Simulation summary

PET-OMat-S+D3(BJ) (machine-learned potential) run on BiS2 [#4] finished: frequency of the highest optical mode at Γ in the computed cell = 467.9 cm^-1